Calculated properties

La3CoGaS7 in P63 by DFT (r2SCAN) => mean field temperature 46 K, Curie Weiss temperature -58 K
Y3Au4 in R-3 by DFT (r2SCAN) => resistivity times mean free path along worst axis 34.8 ×10⁻¹⁶ Ω m²